Calculated properties

When LaNi4Si [Cmmm] is calculated with r2SCAN, the rms Fermi velocity is 0.35 ×10⁶ m/s, the logarithmic moment ω_ln of the Eliashberg function is 18 meV, the Allen–Dynes root-mean-square phonon frequency ω_2 is 22 meV, the EPC constant λ × second moment of the phonon energy ⟨ω²⟩ is 170 meV², the energy below which phonons contribute 50% of the EPC constant λ is 18 meV and the high-energy cut-off of the phonon spectrum is 46 meV. We ran r2SCAN on LaNiGa3 [I4mm] and found that its rms Fermi velocity is 0.60 ×10⁶ m/s, its logarithmic moment ω_ln of the Eliashberg function is 13 meV, its Allen–Dynes root-mean-square phonon frequency ω_2 is 16 meV, its EPC constant λ × second moment of the phonon energy ⟨ω²⟩ is 110 meV², its energy below which phonons contribute 50% of the EPC constant λ is 13 meV and its high-energy cut-off of the phonon spectrum is 31 meV. We ran PBEsol + SOC on Hf2GaSb3 [P-4m2] and found that its rms Fermi velocity is 0.55 ×10⁶ m/s, its logarithmic moment ω_ln of the Eliashberg function is 14 meV, its Allen–Dynes root-mean-square phonon frequency ω_2 is 15 meV, its EPC constant λ × second moment of the phonon energy ⟨ω²⟩ is 95 meV², its energy below which phonons contribute 50% of the EPC constant λ is 14 meV and its high-energy cut-off of the phonon spectrum is 27 meV.